When PrCuO3 (R-3c, #167) is calculated with SevenNet-l3i5 (machine-learned potential), the unit cell volume (hexagonal axes, 30 atoms) is 348.4 Å³. When TaMn7Ni8As8 (Pmm2, #25) is calculated with DFT (r2SCAN), the unit cell volume is 358.8 Å³ and the number of atoms in the cell is 24. When In2Ga4O9 (C2/m, #12) is calculated with DFT (r2SCAN), the unit cell volume (60 atoms) is 704.4 Å³ and the volume per atom is 11.74 Å³. We ran r²SCAN+rVV10 on fluorite-type LuH2 (Fm-3m) and found that its unit cell volume is 123.2 Å³ and its number of atoms in the cell is 12. When HfTiZn4Al6 (I-42m, #121) is calculated with DFT (r2SCAN), the unit cell volume is 402.2 Å³, the number of formula units Z is 2 and the volume per atom is 16.76 Å³. When V3Cr2W7 (Immm, #71) is calculated with PET-OMAD-S (machine-learned potential), the unit cell volume is 342.0 Å³ and the number of formula units Z is 2. We ran r²SCAN+D3(BJ) on Rh3P3I5F (P31m, #157) and found that its unit cell volume (Z = 1) is 291.9 Å³. We ran DFT (r2SCAN) on V2O5 (P4/nmm, #129) and found that its unit cell volume is 181.4 Å³ and its number of formula units Z is 2. We ran DFT (r2SCAN) on Zr3Te (I-4, #82) and found that its unit cell volume is 735.0 Å³ and its number of atoms in the cell is 32. When Sr16Au2Zr3Ti11O48 (P1, #1) is calculated with r²SCANh, the unit cell volume is 995.2 Å³, the number of atoms in the cell is 80 and the volume per atom is 12.44 Å³. When TaGa2Al3 (P-4m2) is calculated with mBEEF, the unit cell volume (6 atoms) is 99.53 Å³. When TiVO4 (Cmmm, #65) is calculated with r²SCAN+U, the unit cell volume is 121.6 Å³, the number of formula units Z is 2 and the volume per atom is 10.13 Å³. We ran DFT (PBE) on Hf2Ni2GeSi3 (Pm, #6) and found that its unit cell volume is 123.5 Å³ and its number of formula units Z is 1. We ran hybrid DFT (HSE06) on In2BiO2 (Fmmm, #69) and found that its unit cell volume (20 atoms) is 380.8 Å³. We ran DFT (PBE) on La2GaAlO6 (P4/mmm, #123) and found that its unit cell volume is 115.4 Å³ and its number of atoms in the cell is 10. When Nb3Ta5 (P4/mmm) is calculated with MACE-MPA-0 (machine-learned potential), the unit cell volume is 146.3 Å³ and the number of formula units Z is 1.